DFT results

| crystal | symmetry | functional | result |
|---|---|---|---|
| CuPdSe | C2/m | DFT (r2SCAN) | ωp 3.84 eV; square root of the mean-square Fermi velocity 4.38 ×10⁵ m/s; ρ0λ product 15.2 ×10⁻¹⁶ Ω m²; lowest plasma frequency ωp 3.11 eV; maximum plasma energy ħω_p 4.37 eV; resistivity × MFP along the best axis 11.9 ×10⁻¹⁶ Ω m² |
| Al₇La₃Ni₂ | R-3m | DFT (r2SCAN) | ωp 3.76 eV; square root of the mean-square Fermi velocity 4.64 ×10⁵ m/s; ρ0λ product 16.9 ×10⁻¹⁶ Ω m²; lowest plasma frequency ωp 3.59 eV; maximum plasma energy ħω_p 3.85 eV; resistivity × MFP along the best axis 15.7 ×10⁻¹⁶ Ω m² |
| YSc2S3 | Immm | DFT (r2SCAN) | ωp 5.94 eV; square root of the mean-square Fermi velocity 7.14 ×10⁵ m/s; ρ0λ product 10.4 ×10⁻¹⁶ Ω m²; lowest plasma frequency ωp 5.31 eV; maximum plasma energy ħω_p 6.45 eV; resistivity × MFP along the best axis 9.07 ×10⁻¹⁶ Ω m² |
| GaMn₂MoN | P4/mmm | DFT (r2SCAN) | ωp 2.51 eV; square root of the mean-square Fermi velocity 3.15 ×10⁵ m/s; ρ0λ product 26.4 ×10⁻¹⁶ Ω m²; lowest plasma frequency ωp 2.18 eV; maximum plasma energy ħω_p 2.66 eV; resistivity × MFP along the best axis 23.9 ×10⁻¹⁶ Ω m² |
| Pd3Ga | Cmcm | DFT (r2SCAN) | ωp 5.62 eV; square root of the mean-square Fermi velocity 6.59 ×10⁵ m/s; ρ0λ product 10.9 ×10⁻¹⁶ Ω m²; lowest plasma frequency ωp 4.95 eV; maximum plasma energy ħω_p 6.28 eV; resistivity × MFP along the best axis 7.91 ×10⁻¹⁶ Ω m² |
| AsSSc₃ | Pnma | DFT (r2SCAN) | ωp 1.69 eV; square root of the mean-square Fermi velocity 1.90 ×10⁵ m/s; ρ0λ product 34.5 ×10⁻¹⁶ Ω m²; lowest plasma frequency ωp 1.19 eV; maximum plasma energy ħω_p 1.94 eV; resistivity × MFP along the best axis 27.2 ×10⁻¹⁶ Ω m² |
| Ge₂NdPt | Immm | DFT (r2SCAN) | ωp 3.39 eV; square root of the mean-square Fermi velocity 5.44 ×10⁵ m/s; ρ0λ product 25.3 ×10⁻¹⁶ Ω m²; lowest plasma frequency ωp 2.46 eV; maximum plasma energy ħω_p 4.01 eV; resistivity × MFP along the best axis 19.1 ×10⁻¹⁶ Ω m² |
| Ga₂Ge₅La₅ | C2/m | DFT (r2SCAN) | ωp 2.02 eV; square root of the mean-square Fermi velocity 2.88 ×10⁵ m/s; ρ0λ product 37.6 ×10⁻¹⁶ Ω m²; lowest plasma frequency ωp 1.84 eV; maximum plasma energy ħω_p 2.30 eV; resistivity × MFP along the best axis 29.6 ×10⁻¹⁶ Ω m² |
| MgIn2Al | I-4m2 | DFT (r2SCAN) | ωp 9.24 eV; square root of the mean-square Fermi velocity 13.7 ×10⁵ m/s; ρ0λ product 8.18 ×10⁻¹⁶ Ω m²; lowest plasma frequency ωp 9.13 eV; maximum plasma energy ħω_p 9.46 eV; resistivity × MFP along the best axis 7.99 ×10⁻¹⁶ Ω m² |
| Cu₂IrK₂O₆ | R-3m | r²SCAN+U | ωp 2.06 eV; square root of the mean-square Fermi velocity 2.63 ×10⁵ m/s; ρ0λ product 32.0 ×10⁻¹⁶ Ω m²; lowest plasma frequency ωp 0.38 eV; maximum plasma energy ħω_p 2.51 eV; resistivity × MFP along the best axis 21.6 ×10⁻¹⁶ Ω m² |
| Cu₈PdSc₃ | P3m1 | DFT (r2SCAN) | ωp 3.14 eV; square root of the mean-square Fermi velocity 2.91 ×10⁵ m/s; ρ0λ product 16.3 ×10⁻¹⁶ Ω m²; lowest plasma frequency ωp 2.68 eV; maximum plasma energy ħω_p 3.35 eV; resistivity × MFP along the best axis 13.9 ×10⁻¹⁶ Ω m² |
| La5TeS4 | Immm | r²SCAN+rVV10 | ωp 4.79 eV; square root of the mean-square Fermi velocity 6.47 ×10⁵ m/s; ρ0λ product 14.8 ×10⁻¹⁶ Ω m²; lowest plasma frequency ωp 4.47 eV; maximum plasma energy ħω_p 5.13 eV; resistivity × MFP along the best axis 13.3 ×10⁻¹⁶ Ω m² |
| AuDyPb | F-43m | DFT (r2SCAN) | ωp 0.31 eV; square root of the mean-square Fermi velocity 2.24 ×10⁵ m/s |
| Cu₆InMg | Amm2 | DFT (r2SCAN) | ωp 7.19 eV; square root of the mean-square Fermi velocity 9.23 ×10⁵ m/s; ρ0λ product 9.44 ×10⁻¹⁶ Ω m²; lowest plasma frequency ωp 6.33 eV; maximum plasma energy ħω_p 8.11 eV; resistivity × MFP along the best axis 7.66 ×10⁻¹⁶ Ω m² |
| Co₄Sc₃Zr | P4/mmm | DFT (r2SCAN) | ωp 4.54 eV; square root of the mean-square Fermi velocity 5.78 ×10⁵ m/s; ρ0λ product 14.1 ×10⁻¹⁶ Ω m²; lowest plasma frequency ωp 4.52 eV; maximum plasma energy ħω_p 4.55 eV; resistivity × MFP along the best axis 14.0 ×10⁻¹⁶ Ω m² |
| La₄RhSSe₂ | P2/m | r²SCAN+rVV10 | ωp 2.50 eV; square root of the mean-square Fermi velocity 3.09 ×10⁵ m/s; ρ0λ product 26.0 ×10⁻¹⁶ Ω m²; lowest plasma frequency ωp 1.91 eV; maximum plasma energy ħω_p 3.15 eV; resistivity × MFP along the best axis 17.0 ×10⁻¹⁶ Ω m² |
| Mn₂Ni₃Si | P6₃/mmc | DFT (r2SCAN) | ωp 2.53 eV; square root of the mean-square Fermi velocity 2.33 ×10⁵ m/s; ρ0λ product 20.0 ×10⁻¹⁶ Ω m²; lowest plasma frequency ωp 2.50 eV; maximum plasma energy ħω_p 2.60 eV; resistivity × MFP along the best axis 19.8 ×10⁻¹⁶ Ω m² |
| Co₈La₃Mg | R3m | DFT (r2SCAN) | ωp 1.68 eV; square root of the mean-square Fermi velocity 1.68 ×10⁵ m/s; ρ0λ product 33.9 ×10⁻¹⁶ Ω m²; lowest plasma frequency ωp 1.21 eV; maximum plasma energy ħω_p 1.87 eV; resistivity × MFP along the best axis 28.4 ×10⁻¹⁶ Ω m² |
| In₃Mn₅O₁₂ | P1 | r²SCAN+U | ωp 1.69 eV; square root of the mean-square Fermi velocity 2.87 ×10⁵ m/s; ρ0λ product 53.3 ×10⁻¹⁶ Ω m²; lowest plasma frequency ωp 0.65 eV; maximum plasma energy ħω_p 2.30 eV; resistivity × MFP along the best axis 28.7 ×10⁻¹⁶ Ω m² |
| Sr4CaAg2 | P21/m | DFT (r2SCAN) | ωp 2.40 eV; square root of the mean-square Fermi velocity 3.12 ×10⁵ m/s; ρ0λ product 29.1 ×10⁻¹⁶ Ω m²; lowest plasma frequency ωp 2.33 eV; maximum plasma energy ħω_p 2.45 eV; resistivity × MFP along the best axis 27.8 ×10⁻¹⁶ Ω m² |
| BaCuNi | P2₁/m | r²SCAN+rVV10 | ωp 2.32 eV; square root of the mean-square Fermi velocity 3.06 ×10⁵ m/s; ρ0λ product 31.4 ×10⁻¹⁶ Ω m²; lowest plasma frequency ωp 1.42 eV; maximum plasma energy ħω_p 2.70 eV; resistivity × MFP along the best axis 22.9 ×10⁻¹⁶ Ω m² |
| Co₂Ga₂V₃ | R-3m | DFT (r2SCAN) | ωp 2.31 eV; square root of the mean-square Fermi velocity 2.10 ×10⁵ m/s; ρ0λ product 20.4 ×10⁻¹⁶ Ω m²; lowest plasma frequency ωp 1.70 eV; maximum plasma energy ħω_p 2.55 eV; resistivity × MFP along the best axis 16.6 ×10⁻¹⁶ Ω m² |
| Co2Si | Pnma | DFT (r2SCAN) | ωp 2.98 eV; square root of the mean-square Fermi velocity 2.78 ×10⁵ m/s; ρ0λ product 17.2 ×10⁻¹⁶ Ω m²; lowest plasma frequency ωp 2.56 eV; maximum plasma energy ħω_p 3.58 eV; resistivity × MFP along the best axis 11.9 ×10⁻¹⁶ Ω m² |
| Zr3Cu | P4/mmm | DFT (r2SCAN) | ωp 3.38 eV; square root of the mean-square Fermi velocity 3.64 ×10⁵ m/s; ρ0λ product 17.0 ×10⁻¹⁶ Ω m²; lowest plasma frequency ωp 2.78 eV; maximum plasma energy ħω_p 3.64 eV; resistivity × MFP along the best axis 14.5 ×10⁻¹⁶ Ω m² |
| Ir₂NbSrZr | I-4m2 | DFT (r2SCAN) | ωp 3.04 eV; square root of the mean-square Fermi velocity 3.79 ×10⁵ m/s; ρ0λ product 21.1 ×10⁻¹⁶ Ω m²; lowest plasma frequency ωp 3.00 eV; maximum plasma energy ħω_p 3.12 eV; resistivity × MFP along the best axis 18.0 ×10⁻¹⁶ Ω m² |
| Ni₂Sc₃Zr | Pmc2₁ | DFT (r2SCAN) | ωp 2.39 eV; square root of the mean-square Fermi velocity 2.05 ×10⁵ m/s; ρ0λ product 19.1 ×10⁻¹⁶ Ω m²; lowest plasma frequency ωp 2.13 eV; maximum plasma energy ħω_p 2.80 eV; resistivity × MFP along the best axis 13.6 ×10⁻¹⁶ Ω m² |
| Fe₄MnRu | F-43m | DFT (r2SCAN) | ωp 3.46 eV; square root of the mean-square Fermi velocity 2.79 ×10⁵ m/s; ρ0λ product 12.7 ×10⁻¹⁶ Ω m²; current spin polarisation P -23 % |
| RuIr2Te6 | C2/m | DFT (r2SCAN) | ωp 0.92 eV; square root of the mean-square Fermi velocity 2.48 ×10⁵ m/s; ρ0λ product 152 ×10⁻¹⁶ Ω m²; lowest plasma frequency ωp 0.59 eV; maximum plasma energy ħω_p 1.18 eV; resistivity × MFP along the best axis 96.3 ×10⁻¹⁶ Ω m² |
| CaInIrO6 | P-31c | DFT (r2SCAN) | ωp 1.39 eV; square root of the mean-square Fermi velocity 1.64 ×10⁵ m/s; ρ0λ product 45.1 ×10⁻¹⁶ Ω m²; lowest plasma frequency ωp 1.12 eV; maximum plasma energy ħω_p 1.50 eV; resistivity × MFP along the best axis 40.8 ×10⁻¹⁶ Ω m² |
| NaSrFe4As4 | Cmmm | DFT (r2SCAN) | ωp 1.63 eV; square root of the mean-square Fermi velocity 2.03 ×10⁵ m/s; ρ0λ product 43.9 ×10⁻¹⁶ Ω m²; lowest plasma frequency ωp 1.27 eV; maximum plasma energy ħω_p 1.99 eV; resistivity × MFP along the best axis 31.3 ×10⁻¹⁶ Ω m² |
| Cu₃Sn₅Sr₂ | Ibam | DFT (r2SCAN) | ωp 4.14 eV; square root of the mean-square Fermi velocity 6.77 ×10⁵ m/s; ρ0λ product 21.2 ×10⁻¹⁶ Ω m²; lowest plasma frequency ωp 3.12 eV; maximum plasma energy ħω_p 4.92 eV; resistivity × MFP along the best axis 15.8 ×10⁻¹⁶ Ω m² |
| Ba₅Pt₂Sn | I4/mcm | DFT (r2SCAN) | ωp 1.55 eV; square root of the mean-square Fermi velocity 2.08 ×10⁵ m/s; ρ0λ product 46.5 ×10⁻¹⁶ Ω m²; lowest plasma frequency ωp 1.24 eV; maximum plasma energy ħω_p 1.69 eV; resistivity × MFP along the best axis 39.5 ×10⁻¹⁶ Ω m² |